DFT results

| compound | symmetry | functional | remark | result |
|---|---|---|---|---|
| NiTeO4 | Cmmm, No. 65 | r2SCAN+rVV10 | - | volume of the conventional unit cell (Z = 2) 129.2 Å³ |
| Tl2FeIF4 | Amm2 | DFT-r2SCAN | - | volume of the conventional unit cell 337.3 Å³; number of atoms in the cell 16 |
| Sn2CuCdO6 | R3, No. 146 | MACE-MPA-0 (machine-learned potential) | - | volume of the conventional unit cell (hexagonal axes, Z = 3) 378.7 Å³; volume per atom 12.62 Å³ |
| Ni2TaB4 | Immm, No. 71 | SevenNet-0 (machine-learned potential) | - | volume of the conventional unit cell (14 atoms) 124.1 Å³; volume per atom 8.863 Å³ |
| In2Rh4V3Nb | Amm2, No. 38 | DFT-PBEsol | - | volume of the conventional unit cell (20 atoms) 301.2 Å³ |
| SnAlY | P-6m2, No. 187 | vdW-DF3-opt1 | - | volume of the conventional unit cell (Z = 1) 70.10 Å³ |
| GaNaSe2S | Cm, No. 8 | DFT-PBEsol | doubtful: it relaxed to a cell whose proportions differ from the given one's by over 8% | volume of the conventional unit cell 232.5 Å³; number of atoms in the cell 10 |
| SrCa3Cu4 | P3m1 | PET-OMAD-S (machine-learned potential) | - | volume of the conventional unit cell (8 atoms) 214.0 Å³; volume per atom 26.75 Å³ |
| NiCr5Nb6 | Immm, No. 71 | DFT-PBEsol | - | volume of the conventional unit cell 343.2 Å³; number of formula units Z 2 |
| Sn8AuPt | C222, No. 21 | DFT-PBEsol | - | volume of the conventional unit cell (Z = 2) 492.5 Å³ |
| CuCsS6 | P-1, No. 2 | DFT-HSE06 | - | volume of the conventional unit cell 906.6 Å³; number of formula units Z 4; volume per atom 28.33 Å³ |
| CuCoAs4 | P-1, No. 2 | MACE-MPA-0 (machine-learned potential) | - | volume of the conventional unit cell 106.7 Å³; number of formula units Z 1 |
| Zn2CaSiGe | Cmcm, No. 63 | DFT-r2SCAN | - | volume of the conventional unit cell 370.1 Å³; number of formula units Z 4 |
| Fe12Sb2O21 | P2/c | r2SCAN+U | - | volume of the conventional unit cell 772.8 Å³; number of formula units Z 2; volume per atom 11.04 Å³ |
| GaRh4Ge3 | R3, No. 146 | DFT-r2SCAN | - | volume of the conventional unit cell (hexagonal axes) 343.2 Å³; number of formula units Z 3 |
| ZrZnO3 | R3c, No. 161 | rigid-ion Morse (force field) | - | volume of the conventional unit cell (hexagonal axes) 346.2 Å³; number of atoms in the cell 30; volume per atom 11.54 Å³ |